Calculated properties

[MACE-MPA-0 (machine-learned potential)] rhombohedral NiCu2Ru5 (No. 166): average volume per atom = 13 A^3/atom